DFT results

crystal, space group, method, result
LiHF2, R-3m, r2SCAN, "unit cell volume (hexagonal axes, Z = 3) 99.40 Å³; volume per atom 8.283 Å³"
Hf2ZrS4Se2, Cm, HSE06+D3, unit cell volume 429.1 Å³; number of atoms in the cell 18
cooperite (PtS), -, r2SCAN+rVV10, volume of the unit cell (4 atoms) 74.01 Å³
Sr2Rh3Sb4, Fmmm, r2SCAN, unit cell volume 862.6 Å³; number of atoms in the cell 36
CsHgBrICl, P21/m, PBEsol, cell volume V 420.9 Å³; number of atoms in the cell 10
AgBiMoO5, C2/c, r2SCAN, unit cell volume 601.6 Å³; number of formula units Z 4; volume per atom 18.80 Å³
AgInPt3O8, R3m, PW91, "volume of the unit cell (hexagonal axes, 39 atoms) 519.1 Å³"
Tl2Ba2CaCu2O8, I4/mmm, r2SCAN+U, cell volume V 462.0 Å³; number of atoms in the cell 30; volume per atom 15.40 Å³
Pb2O(SeO4), C2/m, r2SCAN, volume of the unit cell 531.2 Å³; number of atoms in the cell 32
NaLa12Sn2VO24, R3, r2SCAN, "unit cell volume (hexagonal axes, 120 atoms) 2060 Å³; volume per atom 17.17 Å³"
DyLi2Pb, Fm-3m, r2SCAN, conventional cell volume (Z = 4) 334.9 Å³
marcasite-type RuSb2, -, PBE, unit cell volume (6 atoms) 133.9 Å³